We ran GGA-PBEsol on Sn4Ir4CuZn [C2/m] and found that its bulk modulus is 164 GPa.

When Ag2Te2S5 [Ima2] is calculated with r2SCAN+rVV10, the bulk modulus is 30 GPa.

When ZnCu2Pt [P4/mmm] is calculated with r2SCAN+rVV10, the bulk modulus is 189 GPa.

When Mg2Y [Fd-3m] is calculated with r²SCAN, the bulk modulus is 44 GPa.